At the r²SCAN level, MgPt3O6 [Cmmm] shows a max. polar LO freq. of 737 cm-1.
According to r²SCAN, CoPt3 [Cmmm] has a ΔE_f of -0.11 eV atom⁻¹.